Calculated properties

When Ba2TiOF6 (Cc) is calculated with r2SCAN, the average electron effective mass is 33.00 m0.
We ran HISS on LiCuInAlSe4 (I-4) and found that its average electron effective mass is 0.22 m0.
We ran LAK on MgPbSe2 (Pmn21) and found that its average electron effective mass is 0.50 m0.
When CeAc(BO3)2 (C2/c) is calculated with r2SCAN+U, the average electron effective mass is 19.00 m0.
We ran r2SCAN+U+rVV10 on fluckite (CaMn(HAsO4)2·2H2O) and found that its average electron effective mass is 0.50 m0.
We ran HLE16 on Fr2TlInBr6 (Fm-3m) and found that its average electron effective mass is 0.44 m0.
When Rb2SiSb2 (Ibam) is calculated with BEEF-vdW, the average electron effective mass is 0.96 m0.
When CaGeSeO6 (P-31c) is calculated with r2SCAN, the average electron effective mass is 0.65 m0.
When TeAsI (P63mc) is calculated with rVV10, the average electron effective mass is 0.69 m0.
When Na3CoPd3O8 (C2/m) is calculated with r2SCAN+U, the average electron effective mass is 1.20 m0.
When KBS3 (P21/c) is calculated with r2SCAN, the average electron effective mass is 3.00 m0.
When KNaCu2Te2 (P-3m1) is calculated with r2SCAN+SOC, the average electron effective mass is 0.13 m0.